Computed values

Compound & Symmetry & Functional & Remark & Result \\
\hline
orthorhombic TlGeI3 & Pnma, no. 62 & HSE06 hybrid DFT & - & unit cell volume (20 atoms) 768.7 Å³ \\
triclinic Al2Ge4O11 & P-1, no. 2 & rev-vdW-DF2 & - & unit-cell volume (17 atoms) 235.1 Å³ \\
tetragonal AgSbOS & P4/nmm, no. 129 & rev-vdW-DF2 & - & unit cell volume (8 atoms) 134.9 Å³ \\
SmPtGeBr7 & P-1 & r2SCAN+rVV10 & - & cell volume (20 atoms) 612.8 Å³; volume per atom 30.64 Å³ \\
WMo3N4 & P-6m2 & r2SCAN meta-GGA & - & cell volume V (8 atoms) 80.28 Å³ \\
cubic LaAuSn & F-43m, no. 216 & PET-OMAD-S (machine-learned potential) & - & unit cell volume 328.3 Å³; number of formula units Z 4 \\
Ag3Pt & Pm-3m & PET-MAD-S 1.6 (machine-learned potential) & - & cell volume V 66.81 Å³; number of formula units Z 1 \\
BeCd3Se2Te2 & Pmm2 & r2SCAN meta-GGA & - & unit cell volume 228.9 Å³; number of formula units Z 1 \\
tetragonal In2GaSb3 & I-4m2, no. 119 & r2SCAN meta-GGA & - & cell volume (Z = 2) 397.3 Å³ \\
trigonal AuCuSn2 & P-3m1, no. 164 & DFT (PBEsol) & - & conventional cell volume 81.13 Å³; number of formula units Z 1 \\
Fe6Co3SiGe2 & C2/m & r2SCAN+rVV10 & - & unit cell volume (Z = 2) 282.9 Å³ \\
orthorhombic CGe3Si6 & Imm2, no. 44 & DFT-LDA & - & unit cell volume (20 atoms) 363.7 Å³ \\
rhombohedral TiInF6 & R-3, no. 148 & DFT-LDA & doubtful: it relaxed to a cell whose proportions differ from the given one's by over 8% & unit cell volume (hexagonal axes) 310.8 Å³; number of formula units Z 3 \\
tetragonal Sc2CoAl4Ge2 & I4/mmm, no. 139 & r2SCAN meta-GGA & - & unit-cell volume 302.4 Å³; number of atoms in the cell 18 \\
CdZn3Se2Te2 & Cm & Stillinger-Weber (force field) & - & volume of the conventional unit cell 428.3 Å³; number of formula units Z 2 \\
tetragonal MnAl3 & I4/mmm, no. 139 & r2SCAN meta-GGA & - & unit cell volume (8 atoms) 114.6 Å³; volume per atom 14.33 Å³ \\
rhombohedral ThCo3 & R-3m, no. 166 & r2SCAN meta-GGA & - & unit cell volume (hexagonal axes, 36 atoms) 545.0 Å³; volume per atom 15.14 Å³ \\
diamond-cubic germanium & Fd-3m, no. 227 & Tersoff (force field) & - & unit cell volume (8 atoms) 181.0 Å³ \\
SnNb2O6 & C2/c & r2SCAN meta-GGA & - & unit-cell volume (Z = 4) 469.1 Å³; volume per atom 13.03 Å³ \\
monoclinic Br2Cl3F3 & Cm, no. 8 & PET-MAD-S 1.6+D3(BJ) (machine-learned potential) & - & cell volume (Z = 2) 358.1 Å³ \\
orthorhombic TiVB3 & Cmcm, no. 63 & r2SCAN meta-GGA & - & cell volume 173.8 Å³; number of formula units Z 4 \\
Ca4MgPb3Ge4 & P-43m & r2SCAN meta-GGA & - & unit cell volume (Z = 1) 349.2 Å³; volume per atom 29.10 Å³ \\
triclinic Ga3Al3AsP5 & P1, no. 1 & DFT (PBE) & - & unit cell volume (Z = 1) 255.5 Å³; volume per atom 21.29 Å³ \\
monoclinic Mg3Zn5O8 & Pm, no. 6 & MACE-MPA-0 (machine-learned potential) & - & conventional cell volume 196.9 Å³; number of formula units Z 1 \\
monoclinic C2HgN2O2 & C2/m, no. 12 & r2SCAN+D4 & - & volume of the unit cell 205.7 Å³; number of atoms in the cell 14; volume per atom 14.69 Å³ \\
tetragonal Li3HgCd2Sb3 & I-4m2, no. 119 & r2SCAN meta-GGA & - & unit cell volume (Z = 2) 448.4 Å³ \\
CsCl-type TmZn & - & RPBE & - & volume of the unit cell (2 atoms) 45.32 Å³ \\
orthorhombic BiIrOS2 & Pnma, no. 62 & r2SCAN+D4 & - & cell volume (20 atoms) 349.8 Å³ \\
tetragonal NiPt4Cu4 & I4/mmm, no. 139 & r2SCAN meta-GGA & - & unit cell volume (Z = 2) 238.3 Å³ \\
LiTaO2 & P63/mmc & r2SCAN meta-GGA & - & volume of the conventional unit cell 77.52 Å³; number of formula units Z 2; volume per atom 9.690 Å³ \\
Ni3Zn3Si & R-3m & PET-OMat-S (machine-learned potential) & - & volume of the unit cell (hexagonal axes) 273.5 Å³; number of atoms in the cell 21 \\
Ti6GeSb & Pm-3 & r2SCAN meta-GGA & - & conventional cell volume 136.4 Å³; number of atoms in the cell 8 \\